Task: estimate the PBEsol result for Ru4Mn4Ti4Zr3Hf (P-43m, #215).
Answer: speed of sound (shear waves, polycrystal) 3.009 km/s and elastic-constant Debye temperature T_D 408.5 K

Task: estimate the PBEsol result for Ga2CuAgTe2S2 (C2, #5).
Answer: speed of sound (shear waves, polycrystal) 2.059 km/s and elastic-constant Debye temperature T_D 240.1 K